C12H8Cl2CoN4S2 in P-1 / r²SCAN+rVV10 / energy above the ground-state hull: 341 meV per atom / cohesive energy per atom: 4.98 eV/atom / calculated density: 1.85 g cm⁻³
In2Nb3F9 in C2/m / DFT (r2SCAN) / energy above the ground-state hull: 53 meV per atom / cohesive energy per atom: 4.92 eV/atom / calculated density: 4.59 g cm⁻³
C8H10BLiO10 in P-1 / r²SCAN+rVV10 / energy above the ground-state hull: 208 meV per atom / cohesive energy per atom: 4.94 eV/atom / calculated density: 1.64 g cm⁻³
tetragonal CsBa<sub>2</sub>Fe<sub>2</sub>F<sub>11</sub> in I4/mmm, no. 139 / r²SCAN+U / energy above the ground-state hull: 0.0 meV per atom / calculated density: 4.33 g cm⁻³
triclinic C<sub>12</sub>H<sub>12</sub>CuN<sub>8</sub> in P-1, no. 2 / r²SCAN+rVV10 / energy above the ground-state hull: 274 meV per atom / cohesive energy per atom: 4.86 eV/atom / calculated density: 1.73 g cm⁻³
hexagonal CsK<sub>4</sub>AuBi<sub>2</sub> in P6<sub>3</sub>/mmc, no. 194 / r²SCAN+rVV10 / energy above the ground-state hull: 23 meV per atom / cohesive energy per atom: 2.19 eV/atom / calculated density: 4.48 g cm⁻³ / DFT+SOC formation energy: -0.502 eV/atom
monoclinic Rb<sub>2</sub>Al<sub>2</sub>O(BO<sub>3</sub>)<sub>2</sub> in P2<sub>1</sub>/c, no. 14 / DFT (r2SCAN) / energy above the ground-state hull: 0.0 meV per atom / cohesive energy per atom: 5.96 eV/atom / calculated density: 3.07 g cm⁻³
monoclinic La<sub>2</sub>ScGaO<sub>6</sub> in P2<sub>1</sub>/c, no. 14 / DFT (r2SCAN) / energy above the ground-state hull: 9 meV per atom / cohesive energy per atom: 6.57 eV/atom / calculated density: 6.46 g cm⁻³
rhombohedral Mn<sub>3</sub>TiP<sub>6</sub>Te<sub>2</sub>O<sub>24</sub> in R3, no. 146 / r²SCAN+U / energy above the ground-state hull: 103 meV per atom / calculated density: 3.54 g cm⁻³ / DFT+SOC formation energy: -2.221 eV/atom
Ba2AuAs in Fm-3m / r²SCAN+rVV10 / energy above the ground-state hull: 16 meV per atom / cohesive energy per atom: 3.97 eV/atom / calculated density: 7.31 g cm⁻³ / DFT+SOC formation energy: -1.114 eV/atom
monoclinic Ti(HPO<sub>4</sub>)<sub>2</sub>·H<sub>2</sub>O in P2<sub>1</sub>/c, no. 14 / r²SCAN+rVV10 / energy above the ground-state hull: 0.0 meV per atom / cohesive energy per atom: 5.06 eV/atom / calculated density: 2.72 g cm⁻³; vs observed: density 2.61 g/cm³ (α)
Rb3Ho3PaS8 in R-3m / r²SCAN+rVV10 (remark: 4f levels left out) / energy above the ground-state hull: 11 meV per atom / calculated density: 4.80 g cm⁻³ / net non-4f magnetic moment: 0.00 μB per formula unit / DFT+SOC formation energy: -2.111 eV/atom
trigonal LiScTeSe in P3m1, no. 156 / r²SCAN+rVV10 / energy above the ground-state hull: 63 meV per atom / cohesive energy per atom: 4.31 eV/atom / calculated density: 4.25 g cm⁻³ / DFT+SOC formation energy: -1.548 eV/atom
monoclinic Gd<sub>2</sub>TiO<sub>5</sub> in P2<sub>1</sub>/c, no. 14 / DFT (r2SCAN) / energy above the ground-state hull: 48 meV per atom / cohesive energy per atom: 6.98 eV/atom / calculated density: 6.39 g cm⁻³
monoclinic Cs<sub>2</sub>PbHgO<sub>4</sub> in C2, no. 5 / DFT (r2SCAN) / energy above the ground-state hull: 36 meV per atom / cohesive energy per atom: 3.08 eV/atom / calculated density: 6.97 g cm⁻³ / DFT+SOC formation energy: -1.059 eV/atom
monoclinic Ag<sub>2</sub>InCl<sub>5</sub> in Cm, no. 8 / r²SCAN+rVV10 / energy above the ground-state hull: 85 meV per atom / cohesive energy per atom: 2.92 eV/atom / calculated density: 4.10 g cm⁻³